First-principles data

r²SCAN+SOC predicts that CoMoV₂ (space group No. 123) has a total spin magnetisation (μ₀M_spin) of 0.28 T. r2SCAN predicts that C₂NSe₃Zr₆ (space group No. 12) has an imaginary dielectric function ε2 (interband only) at 0.5 eV of 25, an imaginary dielectric function ε2 (interband only) at 0.75 eV of 24, an imaginary dielectric function ε2 (interband only) at 1 eV of 23, an imaginary dielectric function ε2 (interband only) at 1.25 eV of 21, an imaginary dielectric function ε2 (interband only) at 1.5 eV of 14 and an imaginary dielectric function ε2 (interband only) at 2 eV of 8.0. r²SCAN+rVV10 predicts that C16H15F6N2P (space group P-1) has a ΔE_hull of 164 meV atom⁻¹, a cohesive energy of 4.96 eV atom⁻¹ and a D_calc of 1.65 g cm⁻³. HSE06+SOC predicts that electrons in AgMg2AlTe4 (space group I-42m) has a (S²σ/τ)_max at room temperature of 8.2 ×10¹⁰ W/(m K² s), a (S²σ/τ)_max at T = 600 K of 29 ×10¹⁰ W/(m K² s) and a (S²σ/τ)_max at T = 900 K of 50 ×10¹⁰ W/(m K² s).